Computed values

r2SCAN gives Al4Ga3InCa2 (P-4m2, #115) a distance to the convex hull of 73 meV/atom, a cohesive energy of 3.27 eV per atom, a density of states at the Fermi energy of 0.25 per eV per atom, an unrenormalized Sommerfeld coefficient γ_0 of 6.0 mJ/(mol K²) and a crystallographic density D_x of 4.04 g/cc.

r2SCAN gives Co2Ni3 (I4/mmm) a distance to the convex hull of 8 meV/atom, a cohesive energy of 4.69 eV per atom, a density of states at the Fermi energy of 0.73 per eV per atom, an unrenormalized Sommerfeld coefficient γ_0 of 8.55 mJ/(mol K²) and a crystallographic density D_x of 9.22 g/cc. In the lab, Co0.4Ni0.6 (alloy, Fm-3m) shows a density of 9 g/cm³ (film, electrodeposited).

r2SCAN gives Sc4C2BiP (P-6m2, #187) a distance to the convex hull of 50 meV/atom, a cohesive energy of 5.54 eV per atom, a density of states at the Fermi energy of 0.16 per eV per atom, an unrenormalized Sommerfeld coefficient γ_0 of 2.96 mJ/(mol K²), a crystallographic density D_x of 5.29 g/cc and a formation energy E_f calculated with spin–orbit coupling (SOC) of -0.908 eV per atom.

r2SCAN+rVV10 predicts that La3GaN (Pm-3m) has a distance to the convex hull of 0.0 meV/atom, a cohesive energy of 5.08 eV per atom, a density of states at the Fermi energy of 0.44 per eV per atom, an unrenormalized Sommerfeld coefficient γ_0 of 5.25 mJ/(mol K²) and a crystallographic density D_x of 6.45 g/cc.

r2SCAN predicts that Cu15Al4Si (P4/mmm) has a distance to the convex hull of 14 meV/atom, a cohesive energy of 4.03 eV per atom, a density of states at the Fermi energy of 0.26 per eV per atom, an unrenormalized Sommerfeld coefficient γ_0 of 12.4 mJ/(mol K²) and a crystallographic density D_x of 7.55 g/cc.

r2SCAN gives TiLa2Ge6 (Fm-3m, #225) a distance to the convex hull of 136 meV/atom, a cohesive energy of 4.53 eV per atom, a density of states at the Fermi energy of 0.64 per eV per atom, an unrenormalized Sommerfeld coefficient γ_0 of 13.59 mJ/(mol K²) and a crystallographic density D_x of 6.75 g/cc.

r2SCAN gives RuNi4Fe (P-1, #2) a distance to the convex hull of 105 meV/atom, a cohesive energy of 4.91 eV per atom, a density of states at the Fermi energy of 0.93 per eV per atom, an unrenormalized Sommerfeld coefficient γ_0 of 13.14 mJ/(mol K²) and a crystallographic density D_x of 9.52 g/cc.

r2SCAN+U predicts that RuNiSr2O6 (Fm-3m, #225) has a distance to the convex hull of 12 meV/atom, a density of states at the Fermi energy of 0.42 per eV per atom, an unrenormalized Sommerfeld coefficient γ_0 of 9.8 mJ/(mol K²) and a crystallographic density D_x of 5.95 g/cc.